Compound & Space group & System & Method & Remark & Result \\
\hline
Sr2Al2Si3 & C2/m & - & r2SCAN meta-GGA & - & average interband ε₂ between 800 and 2500 nm 7.7 \\
ScTiSbO$_{6}$ & P$\bar{3}$1c & Sc vacancy defect (VSc), optimal growth conditions for forming the defect & r2SCAN with HSE06 band edges & further charges may be stable & defect formation energy at mid-gap 3.20 eV \\
InPO$_{2}$S$_{2}$ & P1 & - & HSE06 hybrid DFT & - & cell volume per atom 22.1 Å³/atom \\
W$_{2}$Ru$_{3}$Ni & Cm & biaxially strained by +2.4% in the (100) plane & PET-MAD-S 1.6 (machine-learned potential) & - & energy relative to the unstrained structure 18.68 meV per atom; half-trace of the in-plane stress tensor (compression negative) 9.016 GPa \\